At the PBEsol level, TaW3 (P4/mmm) shows a volume of 16 Å³ per atom. At the PBEsol level, wurtzite ZnO (P63mc) shows a density of 5.698 g/cm³, a mean distance to the nearest neighbour of 1.973 Å, a lattice constant a of 3.238 Å, a lattice constant c of 5.225 Å and a mean distance from the Zn site to its 4 nearest neighbours of 1.975 Å. When ZnO (P63mc) is measured, the density is 5.61 g/cm³ (zincite) and a = 3.249 Å. At the HSE06@PBE level, matlockite-type SrFCl (P4/nmm) (+2.4% biaxial strain in the (001) plane) shows a calculated smallest direct gap of 7.424 eV. According to vdW-DF-cx, SbSeBr (Pnma) has a formation energy of -0.4 eV per atom. At the LDA level, full-Heusler Fe₂VAl shows a density of 7.23 g/cm³ and a states at Fermi level of 0.08 per eV per atom. According to AM05, 9R Li (R3̄m) (+3.38% shear strain between [11-20] and [0001]) has a density of states within about 0.2 eV of the Fermi level of 0.502 states/eV per atom and a mean Fermi velocity of 7.712 10⁵ m/s. According to r2SCAN, half-Heusler LiAlSn has a density of 3.85 g/cm³, an energy above competing phases of -12 meV/atom and a cohesive energy of 3.04 eV/atom. According to r2SCAN, Ti₄FeSi₃ (I4/mcm) has a density of 4.80 g/cm³, a cohesive energy of 5.40 eV/atom and a states at Fermi level of 0.673 per eV per atom. According to r2SCAN, ZnSO₄ (P1̄) has a density of 2.10 g/cm³, an energy above competing phases of 40 meV/atom and a cohesive energy of 4.16 eV/atom. Experiment gives ZnSO4 (Pnma) a cohesive energy of 2389 kJ/mol (standard enthalpy of atomisation at 298 K). Experiment gives ZnSO4 (zinkosite, Pnma) a density of 3.883 g/cm³ (298 K). At the PBEsol level, GaAl2P2Sb (P3m1) (+1% uniaxial strain along [0001]) shows a lowest optical phonon at the zone centre (negative if imaginary) of 57.72 cm⁻¹. According to r2SCAN+rVV10, the (100) surface of Ir2NbSb (Fm-3m) has a surface energy of 0.3 J/m². According to perturbation theory (r2SCAN), ZnBe₄S₅ (I4̄) (temperature: 300, bands: hse06, carriers: holes, doping: 19) has an electronic permittivity, as AMSET was given it of 5.1.